Calculated properties

PBE+D3(BJ) gives Al<sub>4</sub>TeSe<sub>2</sub>S [P3m1] a cell volume of 201.5 Å³, a number of formula units Z of 1 and a volume per atom of 25.19 Å³.